According to WC, ZnNiCo2Sc4 (R-3m) (uniaxial strain ∥ [1-100]: +1.5%) has a density of states N(E) averaged over approximately E_F ± 0.2 eV of 0.715 states/eV per atom.